{"compound": "Pb2 Pd3 Se2", "space_group": "R-3m", "method": "phonons alone in r²SCAN, at 300 K", "electron mean free path λ at 300 K (r2SCAN) [nm]": 6.3}
{"compound": "ZnTe, doped with 10^20.2 cm⁻³ As, grown at 1000 °C with anion share 0.5 and 10^−1 bar of hydrogen, annealed at 500 °C", "method": "VASP (PBEsol with hybrid band edges)", "remark": "in holes, at the solubility limit", "doping limit in cm⁻³ (log10)": 19.23}
{"compound": "Au5 Cd1", "space_group": "P-62m", "method": "phonons alone in PBEsol, at 300 K", "electronic mean free path ℓ at T = 300 K [nm]": 22.0}
{"compound": "Ca2AsBr", "space_group": "R-3m", "method": "GGA-PBEsol", "single-crystal elastic constant C13 [GPa]": 20.14, "single-crystal elastic constant C33 [GPa]": 51.15, "single-crystal elastic constant C44 [GPa]": 19.22, "Poisson's ratio (Hill)": 0.248, "longitudinal wave speed cL in a polycrystal [km s⁻¹]": 4.216, "vt (polycrystal) [km s⁻¹]": 2.441}
{"compound": "Ba7 N2 Na1", "space_group": "P-6m2", "method": "r²SCAN+rVV10", "magnetic moment per atom [Bohr magnetons per atom]": 0.0}
{"compound": "gallium antimonate", "space_group": "I41md", "experiment": "GaSbO4 (tetragonal, P42/mnm): density = 6.57 g/cm³ (powder, from lattice parameters, X-ray density)", "method": "r²SCAN+rVV10", "density ρ [g/cm³]": 6.62, "signed distance to the hull of all other phases (positive above) [meV/atom]": -106, "cohesive energy of the solid [eV atom⁻¹]": 4.74}
{"compound": "K2PtP2", "space_group": "Cmcm", "method": "GGA-PBE", "density ρ [g/cm³]": 4.37, "cohesive energy of the solid [eV atom⁻¹]": 3.19, "DOS(EF) [per eV per atom]": 0.68}
{"compound": "half-Heusler ScNiSb", "space_group": "F-43m", "method": "AM05", "cell volume per atom [Å³ per atom]": 18}
{"compound": "Li1 Sb2", "space_group": "P4/mbm", "method": "r²SCAN", "density ρ [g/cm³]": 5.77, "signed distance to the hull of all other phases (positive above) [meV/atom]": 86, "cohesive energy of the solid [eV atom⁻¹]": 2.47, "DOS(EF) [per eV per atom]": 0.39}
{"compound": "Bi1 Cl2 F6 K1", "space_group": "P63/mmc", "method": "r²SCAN", "calculated VBM–CBM gap [eV]": 1.8}
{"compound": "LiCoAs", "space_group": "P4/nmm", "method": "r²SCAN", "density ρ [g/cm³]": 5.56, "DOS(EF) [per eV per atom]": 0.62}
{"compound": "LiF", "space_group": "Fm-3m", "method": "DD-RSH-CAM", "calculated DD-RSH-CAM minimum direct gap minus fundamental gap [eV]": 0.00}
{"compound": "Cs4 Li1 O4 Si1", "space_group": "P-4", "system": "(110) slab", "method": "GGA-PBE", "surface energy σ [J/m^2]": 0.0}
{"compound": "Al9 Co3 Er2", "space_group": "Cmcm", "method": "r²SCAN", "modulus of elasticity in shear [GPa]": 85.9, "Young's modulus [GPa]": 209}
{"compound": "Al2 As1 Ga1 Se3", "space_group": "Pmm2", "method": "r²SCAN+rVV10", "calculated Kane energy parameter of the lowest vertical band-to-band transition [eV]": 0.41}
{"compound": "Ra1 Sn3", "space_group": "P63/mmc", "method": "r²SCAN", "phonon-limited electrical resistivity at 300 K in the lowest-resistivity direction [μΩ cm]": 22.08, "maximum-to-minimum directional resistivity ratio": 7.05, "phonon-limited resistivity at 77 K from the Ziman formula (r2SCAN) [μΩ cm]": 11.94, "phonon-limited temperature coefficient of resistivity α (r2SCAN, 300 K) [% per K]": 0.339, "Drude relaxation time at 300 K (r2SCAN) [fs]": 3.6, "plasma energy ħω_p (r2SCAN) [eV]": 5.13}